Computed values

1. Sr3CuFe2O8 in Pmm2: r²SCAN+U mean atomic volume 12.2 Å³ per atom
2. Pd2GeO6 in C2/m: r²SCAN with spin–orbit coupling conductivity-to-relaxation-time ratio (undoped, most conductive direction, 900 K) 0.0013 ×10¹⁸ per Ω m s, intrinsic conductivity per relaxation time σ/τ at 900 K along the second most conductive axis 0.00076 ×10¹⁸ per Ω m s, smallest eigenvalue of the σ/τ tensor at zero doping and 900 K 0.00051 ×10¹⁸ per Ω m s
3. Ba3PtAg2 in P2/m: DFT (r2SCAN) abs. cross section per particle volume (small sphere in water, 400–700 nm) 27 μm²/μm³, abs. cross section per particle volume (small sphere in water, 700–1350 nm) 11 μm²/μm³
4. NaTlCa2Cl6 in R3: r²SCAN+rVV10 E above hull 33 meV atom⁻¹, cohesive energy 3.91 eV atom⁻¹, ρ_calc 3.10 g/cm³, ΔHf (incl. SOC) -2.317 eV atom⁻¹
5. InCuSn in F-43m: hybrid DFT (HSE06) incompressibility 64 GPa
6. Fe4Mo2O9 in P-1: r²SCAN+U mean atomic volume 10.8 Å³ per atom
7. Heusler MgPd2In: rVV10 frequency of the lowest Γ-point optical mode (negative values denote imaginary frequencies) 103.0 cm⁻¹
8. MnSn2 in I4/mcm: DFT (r2SCAN) d(log moment)/d(log volume) 0.83, bulk modulus 56.4 GPa
9. V3CP in Cmcm: optB88-vdW calculated energy band gap 0.00 eV
10. a-Sc6.6O63.6Al11.9Si17.9: r²SCAN+rVV10 (remark: a learned potential made the glass) Cahill-Pohl minimum thermal conductivity at room temperature 1.2 W m⁻¹ K⁻¹, Cahill–Pohl κ_min(T → ∞) 1.4 W m⁻¹ K⁻¹, longitudinal acoustic velocity 6.47 km/s, S-wave velocity 3.69 km/s
11. Zr2Hf3Ir in R-3m: DFT (PBEsol) room-temperature resistivity 49.1 μΩ-cm
12. Ta6Nb5Ir in Immm: DFT (r2SCAN) nearest-neighbour bond length d(Ta–Ir) 2.80 angstrom, nearest-neighbour bond length d(Ta–Nb) 2.81 angstrom
13. WC-type ZrS in P-6m2, +2% biaxial strain in the (10-10) plane: DFT (r2SCAN) average DOS within approximately ±0.2 eV of the Fermi level 0.072 states/eV per atom, E_strained − E_unstrained 12.03 meV atom⁻¹, average in-plane stress (σxx + σyy)/2 (tensile > 0) 5.399 GPa
14. Nb3CuFe2 in P4/mmm: DFT (PBEsol) (remark: doubtful: it relaxed to a cell whose proportions differ from the given one's by over 8%) mean atomic volume 14.2 Å³ per atom
15. fluorite-type PtSn2 in Fm-3m, +2.4% biaxial strain in the (110) plane, other dimensions held: WC calculated energy band gap 0.00 eV
16. hexagonal GeSb4Te7: r²SCAN+rVV10 Ge phonon band center 90 cm⁻¹, Sb phonon band center 89 cm⁻¹, Te phonon band center 91 cm⁻¹